Computed values

Task: estimate the PBEsol+DMFT result for Ni-site Au (Au_Ni) (site 3 of 3) in PtNi3O6 in R3 (1 out of 12) (remark: doubtful: the result may have an error that comes from the set-up or the analysis).
Answer: largest long-lived d-shell local moment in the paramagnetic state 1.779 Bohr magnetons and largest unscreened (instantaneous) d-shell local moment 1.858 Bohr magnetons

Task: estimate the r²SCAN+U result for BiV5O10 in P1.
Answer: magnetic polarization J 0.45 T

Task: estimate the r²SCAN+rVV10 result for Tl2Cr3Te6 in C2/m.
Answer: net magnetization 0.77 μB per atom

Q: What does GLLB-SC give for CdMg3S2Te2 in Pm?
A: The m_e* is 0.24 m_0.

Task: estimate the r2SCAN result for BaPdO(AsO4) in C2/c.
Answer: B/G ratio 2.75, v_l 4.30 km/s, shear-wave speed c_s 2.13 km/s, v_m 2.39 km/s, Debye temperature T_D 286 K and minimum lattice contribution to the thermal conductivity 0.77 W m-1 K-1

Q: What does r2SCAN give for Co8N in Fm-3m?
A: The E_f is 0.08 eV atom⁻¹.

Task: estimate the r2SCAN result for Sr2ZrSnO6 in P21/c.
Answer: band gap pressure coefficient 52.0 meV/GPa, calculated dE_g/d ln V -8.45 eV, calculated direct band gap deformation potential ∂E_g,dir/∂ln V -8.74 eV and B 163 GPa

Task: estimate the r2SCAN result for BaZrIr in P4/nmm.
Answer: principal EFG component V_zz at the Ba site -1.90 ×10²¹ V/m², asymmetry parameter of the electric field gradient at Ba 0.00, magnitude of the Ba quadrupole coupling constant 10.8 MHz, position of the highest-frequency peak in the barium NQR spectrum 5.42 MHz, principal EFG component V_zz at the Zr site 7.38 ×10²¹ V/m² and asymmetry parameter of the electric field gradient at Zr 0.00

Task: estimate the r²SCAN+U+rVV10 result for TiBrCl in Pmn21.
Answer: Curie–Weiss temperature -140 K

Task: estimate the r2SCAN result for MgLi2PbS4 in I-42m.
Answer: mean atomic volume 22.8 Å3/atom

Task: estimate the revTPSS result for inverse spinel cobalt gallate in Imma.
Answer: spin magnetic moment μ_S on the cobalt atom 2.48 Bohr magnetons

Q: What does r2SCAN give for Y6Mg5Al in Cmmm?
A: The ρλ along the worst axis is 21.3 ×10⁻¹⁶ Ω m².